Calculated properties

r²SCAN+rVV10 run on fluorite-structured NiSi2(110) covered by TiN(001) finished: work of separation = 1.66 J/m², work of adhesion (at most twice the metal's surface energy) = 1.66 J/m², contact angle = 94 degrees, spacing = 2.53 Å
r²SCAN run on PbS2 (I4/mcm) finished: calculated smallest direct gap = 1.063 eV
r²SCAN+rVV10 run on Ca3Zn (Pnma) finished: density of states within about 0.4 eV of the Fermi level = 0.972 states/eV per atom
r²SCAN run on ZrS (P6_3/mmc) finished: interband ε2 (0.5 eV) = 48, interband ε2 (0.75 eV) = 40, interband ε2 (1 eV) = 34, interband ε2 (1.25 eV) = 28, interband ε2 (1.5 eV) = 24, interband ε2 (2 eV) = 17
r²SCAN run on Ti7SiN8 (Fm-3m), Si–Ti antisite pair, charge: 0 finished: energy to exchange two nearby atoms = -1.24 eV
r²SCAN run on K2SnSi3O9 (R3) finished: shear modulus = 43.6 GPa, Young's modulus = 101 GPa, Poisson ratio = 0.16, density = 3.19 g/cm³, hydrostatic bulk modulus = 49.1 GPa, universal anisotropy index = 0.14
r²SCAN run on Mo2Co3Si Laves phase finished: field gradient Vzz (Mo) = -6.22 ×10²¹ V/m², field gradient's asymmetry (Mo) = 0.03, quadrupole coupling size (Mo) = 3.31 MHz, highest NQR line (Mo) = 0.993 MHz, field gradient Vzz (Co) = -3.88 ×10²¹ V/m², field gradient's asymmetry (Co) = 0.11
r²SCAN run on Y3Rh2Zn9 (Immm) finished: plasma frequency = 3.71 eV, rms Fermi velocity = 4.06 ×10⁵ m/s, resistivity times mean free path = 15.9 ×10⁻¹⁶ Ω m², lowest plasma frequency = 2.77 eV, highest plasma frequency = 4.40 eV, resistivity times mean free path along best axis = 11.7 ×10⁻¹⁶ Ω m²
r²SCAN+rVV10 run on trigonal BaZnO2(0001) grown on hexagonal ZnO(11-20) finished: work of separation = 1.66 J/m², shortest distance across = 1.90 Å, interface dipole = -0.567 eV
r²SCAN+U+rVV10 run on NaBiCoCl6 (P-31c) finished: hole mass (in the ab plane) = 8.6 m_e, hole mass (along c) = 10 m_e
r²SCAN+U run on Ag2FeScO4 (P-3m1) finished: distance to the next valence band of its spin = 0.00 eV
HSE06+BSE run on SnO (Pca21) finished: median energy of the optical transitions = 3.909 eV